compound	symmetry	method	result
orthorhombic O12RaSn4Sr3	Amm2, orthorhombic	r²SCAN	nearest-neighbour bond length d(Sn–O) 2.04 Å; nearest-neighbour bond length d(Sr–O) 2.56 Å; nearest-neighbour bond length d(Ra–O) 2.81 Å
tetragonal Cr2GaV3	P4/mmm, tetragonal	r²SCAN	nearest-neighbour bond length d(V–Cr) 2.52 Å; nearest-neighbour bond length d(V–Ga) 2.65 Å
ZnHfTeO6	P-31c	r²SCAN	nearest-neighbour bond length d(Te–O) 1.93 Å; nearest-neighbour bond length d(Hf–O) 2.09 Å; nearest-neighbour bond length d(Zn–O) 2.19 Å
CrFe3Pd12	P4/mmm	r²SCAN	nearest-neighbour bond length d(Fe–Pd) 2.69 Å; Pd–Pd nearest-neighbor distance 2.71 Å; nearest-neighbour bond length d(Cr–Pd) 2.74 Å
orthorhombic CIN3Y2	Cmmm, orthorhombic	r²SCAN	nearest-neighbour bond length d(C–N) 1.23 Å; nearest-neighbour bond length d(Y–N) 2.21 Å; nearest-neighbour bond length d(Y–I) 3.20 Å
hexagonal Bi3Ca5H	P63/mcm, hexagonal	r²SCAN+rVV10	nearest-neighbour bond length d(Ca–H) 2.80 Å; nearest-neighbour bond length d(Ca–Bi) 3.11 Å
tetragonal FeGe	I4/mmm, tetragonal	r²SCAN	nearest-neighbour bond length d(Fe–Ge) 2.49 Å
orthorhombic Br3CdFTl2	Immm, orthorhombic	r²SCAN+rVV10	nearest-neighbour bond length d(Cd–F) 2.16 Å; nearest-neighbour bond length d(Cd–Br) 2.71 Å; nearest-neighbour bond length d(Tl–Br) 3.26 Å
YNbFe2	P4/mmm	r²SCAN	Fe–Fe nearest-neighbor distance 2.54 Å; nearest-neighbour bond length d(Nb–Fe) 2.65 Å; nearest-neighbour bond length d(Y–Fe) 3.10 Å
rhombohedral ordered Sn0.5Ge0.5Te0.5Se0.5	R3m, rhombohedral	r²SCAN+rVV10	nearest-neighbour bond length d(Sn–Se) 2.75 Å; nearest-neighbour bond length d(Ge–Te) 2.77 Å
monoclinic GaK3Se3	C2/m, monoclinic	r²SCAN+rVV10	nearest-neighbour bond length d(Ga–Se) 2.36 Å; nearest-neighbour bond length d(K–Se) 3.12 Å
monoclinic Ge2LaPdSr	C2/m, monoclinic	r²SCAN	Ge–Ge nearest-neighbor distance 2.47 Å; nearest-neighbour bond length d(Pd–Ge) 2.58 Å; nearest-neighbour bond length d(La–Ge) 3.20 Å; nearest-neighbour bond length d(Sr–Ge) 3.20 Å
MnNbMoO6	P42nm	r²SCAN+U	nearest-neighbour bond length d(Mo–O) 1.90 Å; nearest-neighbour bond length d(Nb–O) 1.95 Å; nearest-neighbour bond length d(Mn–O) 2.06 Å
monoclinic Ag4Ca3Zn4	C2/m, monoclinic	r²SCAN	nearest-neighbour bond length d(Ag–Zn) 2.56 Å; nearest-neighbour bond length d(Ca–Ag) 3.19 Å
triclinic C7H11N3O3	P-1, triclinic	r²SCAN+rVV10	nearest-neighbour bond length d(H–O) 0.98 Å; nearest-neighbour bond length d(H–N) 1.03 Å; nearest-neighbour bond length d(C–H) 1.09 Å; nearest-neighbour bond length d(O–N) 1.23 Å; nearest-neighbour bond length d(C–N) 1.32 Å; C–C nearest-neighbor distance 1.41 Å
ScZr3In	Cmcm	r²SCAN	nearest-neighbour bond length d(Zr–In) 3.10 Å; Sc–Sc nearest-neighbor distance 3.12 Å; Zr–Zr nearest-neighbor distance 3.12 Å